First-principles data

| compound | space group | case | method | lattice thermal conductivity in its best direction at 600 K by the Boltzmann equation in r2SCAN [W/(m K)] | mean lattice thermal conductivity with one isotope of each element at 600 K by the Boltzmann equation in r2SCAN [W/(m K)] | share of the heat-carrying phonons' scattering that is by four-phonon collisions at 600 K by the Boltzmann equation in r2SCAN [%] | free path beyond which half of the heat is carried at 600 K by the Boltzmann equation in r2SCAN [nm] | lattice thermal conductivity along a at 600 K by the Boltzmann equation in r2SCAN [W/(m K)] | lattice thermal conductivity along b at 600 K by the Boltzmann equation in r2SCAN [W/(m K)] |
|---|---|---|---|---|---|---|---|---|---|
| tetragonal magnesium cadmium tin arsenide MgCdSn₂As₄ | I4̄, no. 82 | temperature: 600 | r²SCAN | 3.80 | 3.79 | 21.9 | 110.5 | 3.80 | 3.80 |